Computed values

1. RuTiP (P-62m, No. 189): r2SCAN cell volume 122.9 Å³, number of atoms in the cell 9
2. Zr2Hf2S5Se3 (Pm, No. 6): PET-OMAD-S+D3(BJ) (machine-learned potential) unit-cell volume 254.8 Å³, number of formula units Z 1
3. C54 TiSi2 (Fddd, No. 70): PBEsol volume of the conventional unit cell (Z = 8) 331.0 Å³, volume per atom 13.79 Å³
4. wurtzite InSb (P63mc): LDA cell volume 134.8 Å³, number of formula units Z 2
5. RuAcLa3 (C2/m, No. 12): r2SCAN volume of the conventional unit cell (20 atoms) 718.8 Å³, volume per atom 35.94 Å³
6. HfTa3O8 (P2/c, No. 13): MACE-MPA-0 (machine-learned potential) unit cell volume 253.2 Å³, number of formula units Z 2
7. MgZnO2 (R3m): LDA unit cell volume (hexagonal axes) 136.2 Å³, number of formula units Z 3
8. AlV2C MAX phase: optB86b-vdW unit cell volume 94.80 Å³, number of atoms in the cell 8